{"formula": "CsRbNaYCl6", "sg": "F-43m, #216", "xc": "PBEsol", "unit cell volume [Å³]": 1193, "number of formula units Z": 4}
{"formula": "Pt2CuIn", "sg": "I4/mmm, #139", "xc": "r2SCAN", "unit cell volume [Å³]": 123.3, "number of atoms in the cell": 8}
{"formula": "MnIr4", "sg": "I4/m, #87", "xc": "PET-OMat-S (machine-learned potential)", "remark": "not the ground state", "unit cell volume [Å³]": 141.4, "number of atoms in the cell": 10, "volume per atom [Å³]": 14.14}
{"formula": "LaInOTe", "sg": "R3m, #160", "xc": "PBEsol", "unit cell volume (hexagonal axes) [Å³]": 306.5, "number of atoms in the cell": 12}
{"formula": "V6CuAg3", "sg": "Amm2", "xc": "PBEsol", "remark": "doubtful: it relaxed to a cell whose proportions differ from the given one's by over 8%", "unit cell volume (Z = 2) [Å³]": 279.2, "volume per atom [Å³]": 13.96}
{"formula": "SrGa2P2", "sg": "P63/mmc", "xc": "optPBE-vdW", "unit cell volume (10 atoms) [Å³]": 231.3}
{"formula": "HfZrGe2Sb2", "sg": "Imma", "xc": "r²SCAN+SOC", "unit cell volume (24 atoms) [Å³]": 502.6}
{"formula": "Ta3WV4Ge4", "sg": "I4mm, #107", "xc": "MACE-MPA-0 (machine-learned potential)", "unit cell volume (24 atoms) [Å³]": 357.9}
{"formula": "CoAu2NiIn", "sg": "P3m1, #156", "xc": "MACE-MPA-0 (machine-learned potential)", "unit cell volume [Å³]": 88.78, "number of atoms in the cell": 5, "volume per atom [Å³]": 17.76}
{"formula": "CsTlCu2Br4", "sg": "I222, #23", "xc": "PET-OMat-S (machine-learned potential)", "unit cell volume (Z = 2) [Å³]": 601.5}
{"formula": "double perovskite LiSr2ReO6", "sg": "Fm-3m", "xc": "MACE-MPA-0 (machine-learned potential)", "unit cell volume (Z = 4) [Å³]": 499.8}
{"formula": "TaNSe", "sg": "P2_1/c, #14", "xc": "r2SCAN", "unit cell volume [Å³]": 175.5, "number of atoms in the cell": 12}
{"formula": "ordered MoS0.75SeTe0.25", "sg": "P3m1, #156", "xc": "optB88-vdW", "unit cell volume [Å³]": 252.7, "number of atoms in the cell": 12, "volume per atom [Å³]": 21.06}
{"formula": "ordered W0.75Mo0.25Se2", "sg": "P-6m2, #187", "xc": "rev-vdW-DF2", "unit cell volume (12 atoms) [Å³]": 247.0}
{"formula": "NbMn6Ge6", "sg": "Immm", "xc": "r2SCAN", "unit cell volume (26 atoms) [Å³]": 363.2, "volume per atom [Å³]": 13.97}
{"formula": "Mg2NH", "sg": "R-3m", "xc": "HSE06", "unit cell volume (hexagonal axes) [Å³]": 132.3, "number of atoms in the cell": 12}
{"formula": "BiGaS2Te", "sg": "Imm2, #44", "xc": "r2SCAN", "unit cell volume [Å³]": 664.5, "number of formula units Z": 4}
{"formula": "Ti4Zn2N", "sg": "Fd-3m, #227", "xc": "r²SCAN+rVV10", "unit cell volume (112 atoms) [Å³]": 1529}
{"formula": "MgTe", "sg": "Fm-3m", "xc": "PBEsol", "unit cell volume (8 atoms) [Å³]": 206.0}
{"formula": "La2NiAuSn2", "sg": "P3m1, #156", "xc": "r2SCAN", "unit cell volume [Å³]": 151.6, "number of formula units Z": 1, "volume per atom [Å³]": 25.26}
{"formula": "ordered Sn0.5Si0.5C", "sg": "P-4m2, #115", "xc": "PBE", "unit cell volume (4 atoms) [Å³]": 52.93}
{"formula": "Sc4CoNi", "sg": "C2/c, #15", "xc": "r2SCAN", "unit cell volume [Å³]": 462.5, "number of formula units Z": 4, "volume per atom [Å³]": 19.27}
{"formula": "K3Ce3HfS8", "sg": "R-3m, #166", "xc": "r²SCAN+rVV10", "unit cell volume (hexagonal axes, 45 atoms) [Å³]": 1284, "volume per atom [Å³]": 28.53}
{"formula": "LiScIrSb", "sg": "F-43m, #216", "xc": "r2SCAN", "unit cell volume (Z = 4) [Å³]": 264.0}
{"formula": "NbPt3S3Se5", "sg": "P3m1, #156", "xc": "r²SCAN+D3(BJ)", "unit cell volume [Å³]": 248.7, "number of formula units Z": 1}
{"formula": "Hf2BBi2", "sg": "P-3m1", "xc": "revTPSS", "unit cell volume [Å³]": 113.6, "number of formula units Z": 1}
{"formula": "Ca5SeS3Te", "sg": "Cm", "xc": "PET-MAD-S 1.6 (machine-learned potential)", "unit cell volume [Å³]": 512.0, "number of atoms in the cell": 20, "volume per atom [Å³]": 25.60}
{"formula": "rubidium tetrachlorozincate", "sg": "I4/mmm, #139", "xc": "r2SCAN", "unit cell volume [Å³]": 397.0, "number of formula units Z": 2, "volume per atom [Å³]": 28.35}
{"formula": "Be3HgS4", "sg": "P-43m, #215", "xc": "r²SCAN-L", "unit cell volume [Å³]": 136.5, "number of atoms in the cell": 8}
{"formula": "InGa2PSb2", "sg": "I-4m2, #119", "xc": "r2SCAN", "unit cell volume [Å³]": 332.5, "number of atoms in the cell": 12, "volume per atom [Å³]": 27.71}
{"formula": "lithium tantalate", "sg": "Pnma, #62", "xc": "PBEsol", "unit cell volume [Å³]": 203.2, "number of formula units Z": 4}
{"formula": "ZrIr2Si2", "sg": "Pbcm, #57", "xc": "r2SCAN", "unit cell volume (Z = 4) [Å³]": 302.0}